Simulation summary

| crystal | symmetry | method | HSE06 direct–fundamental gap difference including SOC [eV] | spin–orbit lowering of the HSE06 gap E_g [eV] |
|---|---|---|---|---|
| Ba4CuAlSb4 | I222 | HSE06 with spin-orbit coupling | 0.19 | 0.20 |
| CuInSnSe4 | I-4 | HSE06 with spin-orbit coupling | 0.00 | 0.11 |
| beta-potassium bismuth sulfide | - | HSE06 with spin-orbit coupling | 0.31 | 0.59 |
| Pd2S3 | Pmmn | HSE06 with spin-orbit coupling | 0.12 | 0.01 |